r2SCAN run on SrW₆S₈ [R3̄] finished: Vzz(Sr) = -7.84 ×10²¹ V/m², asymmetry parameter of the electric field gradient at Sr = 0.00, unsigned quadrupole coupling constant (QCC) of Sr = 57.8 MHz, Sr NQR frequency ν_NQR (highest line) = 9.64 MHz, Vzz(W) = -7.59 ×10²¹ V/m², asymmetry parameter of the electric field gradient at W = 0.78